Compound  Symmetry  System  Theory  Remark  Result
MgPd<sub>4</sub>Zn<sub>4</sub>  I4/mmm  -  PET-OMat-S (machine-learned potential)  -  compression modulus 115 GPa
Al<sub>3</sub>N<sub>5</sub>Sr<sub>3</sub>  P-1  -  r²SCAN  -  c<sub>v</sub> at 298 K 0.493 J g⁻¹ K⁻¹
trigonal SrMg<sub>2</sub>As<sub>2</sub> (0001) covered by hexagonal Ta<sub>5</sub>N<sub>6</sub> (0001)  -  -  r²SCAN+rVV10  this method failed a lab check: work of separation  work of interfacial separation 2.09 J m-2
Bi<sub>4</sub>In<sub>15</sub>Sn  P4/mmm  -  r²SCAN+rVV10  -  unscreened Drude plasma frequency ħω_p 7.22 eV; lowest unscreened intraband plasma energy over electric-field directions 7.14 eV; lowest plasmon energy 11.31 eV; quasi-static Q<sub>LSPR</sub> (−ε<sub>1</sub>/ε<sub>2</sub>) at 633 nm 1.2; solar energy absorption of an opaque layer 16 %; daylight transmission at 10 nm thickness 12 %
LiRbSe<sub>3</sub>Zr  P2<sub>1</sub>/m  -  r²SCAN+rVV10  -  theoretical E<sub>g</sub> (direct) 1.34 eV
TaSb2BiO10  Cm  at 8 GPa  SevenNet-0 (machine-learned potential)  -  atomic volume 13.4 Å3/atom
Bi<sub>2</sub>DyIO<sub>4</sub>  P4/mmm  Mg-for-Dy substitution, optimal growth conditions for forming the defect  r²SCAN with HSE06 band edges  -  ΔE<sub>f</sub>(q = +1) with the Fermi energy at the VBM 2.80 eV; ΔE<sub>f</sub>(q = 0) with the Fermi energy at the VBM 2.48 eV; ΔE<sub>f</sub>(q = -1) with the Fermi energy at the VBM 2.50 eV
CCaN<sub>2</sub>Zr<sub>2</sub>(01-13) surface  P-3m1  -  r²SCAN  -  surface formation energy 1.52 J m-2
beta-BiKS<sub>2</sub>  -  -  r²SCAN+rVV10  without LO-TO splitting  top zone-centre optical mode 258 cm-1
Mn2IrGe  P4/mmm  -  r²SCAN  -  total magnetic moment per atom 0.00 μ_B/atom
Ag<sub>2</sub>BaSn<sub>2</sub>  I4/mmm  +1.5% equibiaxial strain in (100), other strain components zero  r²SCAN  without LO-TO splitting  top zone-centre optical mode 138 cm-1
GeO<sub>8</sub>Zr<sub>3</sub>  I-42m  Cu-for-Zr substitution (4-fold site), 1/12 substitution  r²SCAN50  -  theoretical gap between the highest occupied and lowest unoccupied levels 5.598 eV; total magnetization of the cell 1 μ_B; maximum site-projected spin moment 0.881 μ_B
Mg(BC4N4)2·6H2O  P-1  -  r²SCAN+rVV10  -  formation energy relative to the convex hull 357 meV/atom; cohesive energy (E<sub>coh</sub>) 4.80 eV atom⁻¹; ρ<sub>calc</sub> 1.40 g cm⁻³
RbSb<sub>2</sub>  C2/m  -  HSE06+SOC  -  intrinsic carrier density at 600 K 1.5e+16 per cm³; intrinsic carrier density at 900 K 5e+17 per cm³
Cs2Te5  Cmcm  electrons  r²SCAN+SOC  The undoped crystal's own electrons and holes change the coefficient by 10 μV/K or more up to 10¹⁸ per cm³ at 600 K and up to 10¹⁹ at 900 K, and the second set's often at heavier doping and lower temperature too. Those values hang on the gap, and on giving electrons and holes the same relaxation time. r2SCAN usually makes a gap too narrow. HSE06 gives these bands a gap of 0.83 eV  largest ratio of power factor to scattering time at 300 K 12 ×10¹⁰ W/(m K² s); largest ratio of power factor to scattering time at 600 K 36 ×10¹⁰ W/(m K² s); largest ratio of power factor to scattering time at 900 K 57 ×10¹⁰ W/(m K² s)
Y5ZrP6  C2/m  -  r²SCAN  -  compression modulus 98 GPa